We ran GFN1-xTB (tight binding) on intermetallic NbPt₈ (I4/mmm) and found that its unit cell volume (18 atoms) is 304.3 Å³.
When CoNiAl2 (P4/mmm) is calculated with PBEsol, the conventional cell volume is 46.27 Å³, the number of formula units Z is 1 and the volume per atom is 11.57 Å³.
We ran PBEsol on TaZnTl2 (P4/mmm) and found that its unit cell volume is 78.13 Å³, its number of formula units Z is 1 and its volume per atom is 19.53 Å³.
We ran PBEsol on AgGaKFrCl₆ (F-43m) and found that its volume of the unit cell is 1030 Å³, its number of formula units Z is 4 and its volume per atom is 25.74 Å³.
We ran PBEsol on ZrNbO₄ (zirconium niobium oxide) (R-3m) and found that its unit cell volume (hexagonal axes) is 187.2 Å³ and its number of formula units Z is 3.
When TaWS₄ (tantalum tungsten sulfide) (P-3m1) is calculated with PBE+D3(BJ), the conventional cell volume is 217.3 Å³ and the number of formula units Z is 2.
When C₂HgN₂ (I-42d) is calculated with r2SCAN+D3(BJ), the volume of the unit cell (40 atoms) is 798.5 Å³.
We ran MACE-MPA-0 (machine-learned potential) on Fe6GaGe (P4/mmm) and found that its unit-cell volume (Z = 1) is 97.03 Å³ and its volume per atom is 12.13 Å³.
We ran HSE06 on Sc₂SbSe (P4/mmm) and found that its unit cell volume is 91.34 Å³ and its number of atoms in the cell is 4.
We ran r2SCAN on Sc₄GeSe₃ (Pm-3m) and found that its unit cell volume is 163.7 Å³ and its number of formula units Z is 1.
When Cd₂Ag₂ScLaP₄ (P3m1) is calculated with PET-OMAD-S (machine-learned potential), the unit cell volume (20 atoms) is 401.3 Å³ and the volume per atom is 20.07 Å³.
We ran r2SCAN+U on Li₂Fe₂S₂O₈F₃ (P1) and found that its unit cell volume (Z = 1) is 202.0 Å³ and its volume per atom is 11.88 Å³.
When SrPbNb₄O₁₂ (strontium lead niobium oxide) (P2/m) is calculated with PBEsol, the cell volume is 239.6 Å³, the number of formula units Z is 1 and the volume per atom is 13.31 Å³.
We ran PBEsol on InAuAgSb (indium gold silver antimonide) (P3m1) and found that its volume of the unit cell is 89.80 Å³, its number of formula units Z is 1 and its volume per atom is 22.45 Å³.
When intermetallic Au₃Ag₂ (I4/mmm) is calculated with PET-OMat-S (machine-learned potential), the volume of the conventional unit cell (10 atoms) is 178.4 Å³ and the volume per atom is 17.84 Å³.
We ran GFN1-xTB (tight binding) on PbGe₁₁ (lead germanide) (P3m1) and found that its conventional cell volume is 306.5 Å³ and its number of formula units Z is 1.